Computed values

Crystal & Symmetry & Method & Result \\
\hline
hexagonal Ba4SrInGa5 & P-6m2, No. 187 & r2SCAN & number of electrons in occupied 5p states per Ba atom 5.9; Ba 5p-band center vs. EF (occupied states) -14.30 eV; number of electrons in occupied 5s states per In atom 1.6; In 5s-band center vs. EF (occupied states) -4.79 eV; number of electrons in occupied 5p states per In atom 3.6; In 5p-band center vs. EF (occupied states) -0.62 eV \\
Ca2BiO4 & Fd-3m & r2SCAN & number of electrons in occupied 6s states per Bi atom 1.4; bismuth 6s band centre (filled states only, valence band top at zero) -8.70 eV; number of electrons in occupied 6p states per Bi atom 1.3; bismuth 6p band centre (filled states only, valence band top at zero) -4.02 eV; number of electrons in occupied 2p states per O atom 5.2; oxygen 2p band centre (filled states only, valence band top at zero) -2.48 eV \\
Mg2RuAl3 & P63/mmc & r2SCAN & number of electrons in occupied 4d states per Ru atom 7.9; Ru 4d-band center vs. EF (occupied states) -2.18 eV; number of electrons in occupied 3p states per Al atom 2.6; Al 3p-band center vs. EF (occupied states) -3.62 eV \\
tetragonal Cs2Sc2Sb2S & I4/mmm, No. 139 & r2SCAN+rVV10 & number of electrons in occupied 5p states per Cs atom 6.0; Cs 5p-band center vs. EF (occupied states) -9.75 eV; number of electrons in occupied 3d states per Sc atom 1.7; Sc 3d-band center vs. EF (occupied states) -2.68 eV; number of electrons in occupied 5s states per Sb atom 1.7; Sb 5s-band center vs. EF (occupied states) -8.49 eV \\